{"formula": "Y2Pd2SiTe", "sg": "R3m", "xc": "PET-OMat-S (machine-learned potential)", "volume of the conventional unit cell (hexagonal axes) [Å³]": 411.9, "number of atoms in the cell": 18}
{"formula": "β-Zn2P2O7", "sg": "C2/m, #12", "xc": "r2SCAN", "volume of the unit cell [Å³]": 236.6, "number of formula units Z": 2}
{"formula": "AgZn2AlSe4", "sg": "I-42m", "xc": "r2SCAN", "cell volume (Z = 2) [Å³]": 378.6, "volume per atom [Å³]": 23.66}
{"formula": "RuIrTaSe6", "sg": "P-31c, #163", "xc": "r2SCAN+rVV10", "unit-cell volume [Å³]": 357.1, "number of atoms in the cell": 18}
{"formula": "BAl3N2As2", "sg": "P3m1, #156", "xc": "PBEsol", "unit cell volume (8 atoms) [Å³]": 113.8, "volume per atom [Å³]": 14.23}
{"formula": "Sc4CuAg3O8", "sg": "Imm2", "xc": "PBEsol", "volume of the conventional unit cell (32 atoms) [Å³]": 424.8}
{"formula": "InGaY2N4", "sg": "R3m", "xc": "PET-MAD-S 1.6 (machine-learned potential)", "conventional cell volume (hexagonal axes) [Å³]": 381.0, "number of formula units Z": 3}
{"formula": "CdHgZn2Se4", "sg": "Amm2, #38", "xc": "Stillinger-Weber (force field)", "cell volume (16 atoms) [Å³]": 403.4, "volume per atom [Å³]": 25.21}
{"formula": "LiFeN", "sg": "Pmn21, #31", "xc": "MACE-MPA-0 (machine-learned potential)", "unit cell volume [Å³]": 59.99, "number of atoms in the cell": 6}
{"formula": "Ba2Ag5BiS6", "sg": "C2/m", "xc": "BEEF-vdW", "unit cell volume [Å³]": 693.4, "number of atoms in the cell": 28}
{"formula": "MnIr2", "sg": "I4/mmm, #139", "xc": "r2SCAN", "conventional cell volume (6 atoms) [Å³]": 82.86}
{"formula": "BaBiTa2N5", "sg": "Amm2", "xc": "r2SCAN", "volume of the unit cell [Å³]": 263.0, "number of formula units Z": 2, "volume per atom [Å³]": 14.61}
{"formula": "Ca6As3Br2Cl", "sg": "P31m, #157", "xc": "PET-OMAD-S (machine-learned potential)", "cell volume (Z = 1) [Å³]": 361.1, "volume per atom [Å³]": 30.09}
{"formula": "CdI2-type MgBr2", "sg": "P-3m1, #164", "xc": "PBE+D3(BJ)", "volume of the conventional unit cell [Å³]": 79.25, "number of atoms in the cell": 3}
{"formula": "KScHfO4", "sg": "Pmma, #51", "xc": "r2SCAN", "conventional cell volume (Z = 2) [Å³]": 224.1, "volume per atom [Å³]": 16.01}
{"formula": "KBe2BO3F2", "sg": "R32, #155", "xc": "r2SCAN+D3(BJ)", "unit-cell volume (hexagonal axes) [Å³]": 298.4, "number of formula units Z": 3}